Calculated properties

r2SCAN+rVV10 gives BaSrHfS4 (I4mm) a formation energy of -2.19 eV per atom.
r2SCAN gives BaMoAgP3 (P-1) a formation energy of -0.65 eV per atom.
HSE06 predicts that tetragonal double perovskite GaSr2SbO6 has a formation energy of -2.28 eV per atom.
HSE06 predicts that paraelectric Ta2Bi2SrO9 (I4/mmm) has a formation energy of -2.39 eV per atom.
r2SCAN+U gives Li4Mn3VP4O16 (Pm) a formation energy of -2.53 eV per atom.
r2SCANh gives Ta3Bi8Y4PO28 (P2/m) a formation energy of -2.35 eV per atom.
r2SCAN gives RhCo7 (Fm-3m) (remark: doubtful: it includes the strain energy of another functional's geometry) a formation energy of 0.00 eV per atom.
r2SCAN gives Ba3Ca2Bi2O2 (P-4m2) a formation energy of -1.83 eV per atom.
r2SCAN gives Li6TeS2 (I4/mmm) a formation energy of -1.37 eV per atom.
r2SCAN predicts that RuInSr2O6 (P21/c) has a formation energy of -2.22 eV per atom.
PBEsol predicts that Sn2GaLa2Ge (P-6m2) has a formation energy of -0.65 eV per atom.
PBEsol predicts that Sn2GeSe3 (C2/m) (chemically ordered, C2/m) has a formation energy of -0.37 eV per atom.
r2SCAN+rVV10 gives Tl5OCl2F (Cmc21) a formation energy of -1.12 eV per atom.
r2SCAN+D3(BJ) predicts that Ta2BaAs2O11 (R-3m) has a formation energy of -2.45 eV per atom.
r2SCAN gives Sn2Zn2ScY (P63/mmc) a formation energy of -0.58 eV per atom.
revTPSS predicts that Ru3Ta2 (Pnma) has a formation energy of -0.35 eV per atom.